{"formula": "V3Cr2B12", "sg": "P6/mmm, no. 191", "xc": "DFT (r2SCAN)", "rigidity modulus [GPa]": 230, "Young's modulus [GPa]": 526}
{"formula": "tetragonal sodium aluminum hydride", "xc": "DFT (PBE)", "rigidity modulus [GPa]": 12, "Young's modulus [GPa]": 30}
{"formula": "Lu2Pd4ZnIn", "sg": "P4/mmm", "xc": "DFT (PBE)", "rigidity modulus [GPa]": 24.7, "Young's modulus [GPa]": 69}
{"formula": "Li2NdGa", "sg": "Fm-3m, no. 225", "xc": "DFT (r2SCAN)", "rigidity modulus [GPa]": 31.7, "Young's modulus [GPa]": 77.5}
{"formula": "Mn16O31", "sg": "Cm", "xc": "r²SCAN+U", "rigidity modulus [GPa]": 68, "Young's modulus [GPa]": 171}
{"formula": "Tl2MnCr2O6", "sg": "C2/c, no. 15", "xc": "r²SCAN+rVV10", "rigidity modulus [GPa]": 30, "Young's modulus [GPa]": 72}
{"formula": "Nd3Pt3Sb4", "sg": "I-43d, no. 220", "xc": "r²SCAN+rVV10", "rigidity modulus [GPa]": 21, "Young's modulus [GPa]": 59}
{"formula": "CrIr2Zn", "sg": "P63/mmc, no. 194", "case": "no spin", "xc": "DFT (r2SCAN)", "rigidity modulus [GPa]": 115, "Young's modulus [GPa]": 300}
{"formula": "WMoPt2", "sg": "P4/mmm, no. 123", "xc": "DFT (r2SCAN)", "rigidity modulus [GPa]": 154.6, "Young's modulus [GPa]": 397}
{"formula": "Li5HS2", "sg": "P63/mmc, no. 194", "xc": "DFT (PBE)", "rigidity modulus [GPa]": 30, "Young's modulus [GPa]": 71}
{"formula": "CaSiF6", "sg": "Fm-3m", "xc": "DFT (r2SCAN)", "rigidity modulus [GPa]": 29, "Young's modulus [GPa]": 76}
{"formula": "NiVN", "sg": "P4/nmm, no. 129", "xc": "DFT (r2SCAN)", "rigidity modulus [GPa]": 125, "Young's modulus [GPa]": 315}
{"formula": "HoAu3", "sg": "Pmmn, no. 59", "xc": "DFT (PBE)", "rigidity modulus [GPa]": 29.3, "Young's modulus [GPa]": 81}
{"formula": "BaSiO3 (barium metasilicate)", "sg": "Pnma, no. 62", "xc": "r²SCAN+rVV10", "rigidity modulus [GPa]": 28, "Young's modulus [GPa]": 72}
{"formula": "Hf6NiGa2", "sg": "P-62m, no. 189", "xc": "DFT (r2SCAN)", "rigidity modulus [GPa]": 73, "Young's modulus [GPa]": 183}
{"formula": "HfTaIr4B4", "sg": "P1", "xc": "DFT (r2SCAN)", "rigidity modulus [GPa]": 125.9, "Young's modulus [GPa]": 331}
{"formula": "PaON", "sg": "F-43m, no. 216", "xc": "DFT (r2SCAN)", "rigidity modulus [GPa]": 107, "Young's modulus [GPa]": 282}
{"formula": "KCoP", "sg": "P4/nmm, no. 129", "xc": "DFT (r2SCAN)", "rigidity modulus [GPa]": 12, "Young's modulus [GPa]": 29}
{"formula": "TiAuAl", "sg": "P63/mmc", "case": "no spin", "xc": "DFT (r2SCAN)", "rigidity modulus [GPa]": 59, "Young's modulus [GPa]": 156}
{"formula": "Ru2P (diruthenium phosphide)", "sg": "Pnma, no. 62", "xc": "DFT (PBE)", "rigidity modulus [GPa]": 70, "Young's modulus [GPa]": 192}
{"formula": "L11 PtCu", "xc": "DFT (PBE)", "rigidity modulus [GPa]": 75, "Young's modulus [GPa]": 200}
{"formula": "Zr4Ni3Be5", "sg": "Pm, no. 6", "case": "no spin", "xc": "DFT (r2SCAN)", "rigidity modulus [GPa]": 65, "Young's modulus [GPa]": 167}
{"formula": "TiFeGe", "sg": "Pnma, no. 62", "xc": "DFT (r2SCAN)", "rigidity modulus [GPa]": 79, "Young's modulus [GPa]": 199}
{"formula": "CdZn(CO3)2", "sg": "P-3, no. 147", "xc": "DFT (r2SCAN)", "rigidity modulus [GPa]": 44.2, "Young's modulus [GPa]": 118}
{"formula": "LiAlF4 (lithium tetrafluoroaluminate)", "sg": "P2/c, no. 13", "xc": "DFT (r2SCAN)", "rigidity modulus [GPa]": 43.7, "Young's modulus [GPa]": 108}
{"formula": "CeNi5", "sg": "P6/mmm", "xc": "DFT (r2SCAN)", "rigidity modulus [GPa]": 71.4, "Young's modulus [GPa]": 187}
{"formula": "Sc2CuSi2", "sg": "P4/mbm, no. 127", "xc": "DFT (r2SCAN)", "rigidity modulus [GPa]": 76, "Young's modulus [GPa]": 186}
{"formula": "Mg4VO5", "sg": "I4/mmm", "xc": "DFT (r2SCAN)", "rigidity modulus [GPa]": 129, "Young's modulus [GPa]": 310}
{"formula": "antiperovskite Lu3AlC", "sg": "Pm-3m", "xc": "DFT (r2SCAN)", "rigidity modulus [GPa]": 82, "Young's modulus [GPa]": 191}
{"formula": "V2AlB6", "sg": "R-3m, no. 166", "case": "no spin", "xc": "DFT (r2SCAN)", "rigidity modulus [GPa]": 201, "Young's modulus [GPa]": 479}
{"formula": "TiTaRu2", "sg": "Fm-3m, no. 225", "xc": "DFT (PBE)", "rigidity modulus [GPa]": 77.9, "Young's modulus [GPa]": 210}
{"formula": "LaRh2B2C", "sg": "I4/mmm", "xc": "DFT (r2SCAN)", "rigidity modulus [GPa]": 62, "Young's modulus [GPa]": 169}